Within r2SCAN+U+rVV10, K4Ti4OI12 (Cm, No. 8) is found to have an electron effective mass of 38.00 m_e.
Within r2SCAN+rVV10, Hg3ZrSe2Cl6 (P2_1/c, No. 14) is found to have an electron effective mass of 1.20 m_e.
Within WC, Rb2TaNbO6 (Imm2) is found to have an electron effective mass of 0.56 m_e.
SeI3 (C2/m, No. 12) was studied in r2SCAN+rVV10, where its electron effective mass equals 0.95 m_e.
CsGaPH (P3m1, No. 156) was studied in TASK, where its electron effective mass equals 0.18 m_e.
Within DFT-PBEsol, TaBiO5 (P4/n, No. 85) is found to have an electron effective mass of 0.47 m_e.
ScTaO4 (P2/m, No. 10) was studied in TASK (remark: doubtful), where its electron effective mass equals 1.59 m_e.
InAlCl4 (Pnma, No. 62) was studied in r2SCAN+rVV10, where its electron effective mass equals 1.10 m_e.
Cu2CdGeTe3Se (Cm, No. 8) was studied in r2SCAN+rVV10, where its electron effective mass equals 0.21 m_e.
Within r2SCAN+rVV10, C16H16O2 (P2_1/c, No. 14) is found to have an electron effective mass of 2.20 m_e.
Within r2SCAN+rVV10, RbScSiSe4 (P2_1/m, No. 11) is found to have an electron effective mass of 1.30 m_e.
InAl3P2SbAs (Cm, No. 8) (biaxially strained by -1% in the (100) plane) was studied in DFT-HSE06 (remark: doubtful), where its electron effective mass equals 0.33 m_e.
Within DFT-r2SCAN, thenardite-type Ag2SO4 is found to have an electron effective mass of 0.48 m_e.
orthorhombic CHN (Imm2, No. 44) was studied in EV93, where its electron effective mass equals 1.12 m_e.
Within DFT-r2SCAN, Pt4Se3S (I-42m, No. 121) is found to have an electron effective mass of 0.75 m_e.
Within DFT-PBEsol, BaNiF6 (R-3, No. 148) is found to have an electron effective mass of 2.99 m_e.